Within HSE06, HfWO$_{4}$ (space group I4$_{1}$md) is found to have a unit cell volume (Z = 4) of 284.0 Å³ and a volume per atom of 11.84 Å³.
Within PW91, NaLiCu2Se2 (space group P4mm) is found to have a unit cell volume (6 atoms) of 109.5 Å³.
MgLaZnIn (space group F-43m) was studied in MACE-MPA-0 (machine-learned potential), where its cell volume (Z = 4) equals 389.7 Å³ and its volume per atom equals 24.36 Å³.
ordered LaSe$_{0.75}$S$_{0.25}$ (space group Pm-3m) was studied in PBEsol, where its volume of the unit cell equals 212.7 Å³, its number of atoms in the cell equals 8 and its volume per atom equals 26.59 Å³.
Within optPBE-vdW, W2VSi2Ge (space group Cmmm) is found to have a unit-cell volume of 177.2 Å³ and a number of formula units Z of 2.
NaBF$_{4}$ (space group I-4) was studied in PBE, where its unit cell volume equals 267.8 Å³ and its number of formula units Z equals 2.
AuRhBr4 (space group C2/c) was studied in r2SCAN+rVV10, where its cell volume V (24 atoms) equals 733.4 Å³.
MgO$_{2}$ (space group Fm-3m) was studied in PBE, where its unit cell volume equals 122.1 Å³ and its number of atoms in the cell equals 12.
Within PET-OMat-S (machine-learned potential), gamma-TiAl (space group P4/mmm) is found to have a unit-cell volume (2 atoms) of 32.46 Å³.
Within MACE-MPA-0 (machine-learned potential), BaTiPb2O6 (space group P4mm) is found to have a unit-cell volume (Z = 1) of 153.4 Å³ and a volume per atom of 15.34 Å³.
Within r2SCAN, B2 ScZn (space group Pm-3m) is found to have a cell volume V (2 atoms) of 37.08 Å³.
Within r2SCAN+rVV10, SrPtH (space group P6$_{3}$/mmc) is found to have a unit cell volume (Z = 2) of 111.4 Å³.
Rb$_{2}$SiSeS$_{2}$ (space group C2/m) was studied in r2SCAN+rVV10, where its volume of the unit cell (24 atoms) equals 723.1 Å³.
Within LAK, NaBaP (space group P-62m) is found to have a cell volume V (9 atoms) of 258.9 Å³.
Nb$_{3}$Te$_{2}$ (space group Fmmm) was studied in rev-vdW-DF2, where its unit cell volume (Z = 4) equals 446.9 Å³ and its volume per atom equals 22.35 Å³.
ordered ZrSb$_{0.5}$P$_{0.5}$ (space group P6$_{3}$/mmc) was studied in r2SCAN, where its unit-cell volume (8 atoms) equals 170.4 Å³.